formula; space group; case; method; result; measured
orthorhombic Mo2C; -; -; revTPSS; E_f -0.18 eV atom⁻¹; formation enthalpy = -52.3 kJ/mol (orthorhombic, 298 K)
monoclinic AgCd2InS4; Cm; (11-1) face; r2SCAN+rVV10; specific surface energy 0.51 J/m2; -
rhombohedral Al3O3(PO4); R3m; evaluated at temperature T = 300 K; DFT (r2SCAN); "a-axis phonon thermal conductivity κ_ph 13 W m-1 K-1; lattice thermal conductivity along the b axis 13 W m-1 K-1; phonon thermal conductivity parallel to c 14 W m-1 K-1"; -
rhombohedral ordered MoSe1.75S0.25; R3m; 2D slab, 1 monolayer; HSE06+D3; cleavage energy 0.34 J/m2; -